{"compound": "HfTaCu", "space_group": "P4/nmm", "method": "PET-MAD-S 1.6 (machine-learned potential)", "lowest optical phonon frequency at Γ (imaginary shown as negative) [1/cm]": 69.63}
{"compound": "radium lanthanum iron oxide (Ra2LaFeO6)", "space_group": "Fm-3m", "method": "DFT-HSE06", "remark": "not the ground state", "maximum local spin moment [μ_B]": 2.883}
{"compound": "YMg0.733Au0.267", "space_group": "Pm-3m", "system": "random alloy", "method": "DFT-r2SCAN", "mean atomic volume [Å3/atom]": 26}
{"compound": "ordered Na0.75Li0.25H", "space_group": "Pm-3m", "method": "DFT-PBEsol", "calculated band-gap energy [eV]": 3.4}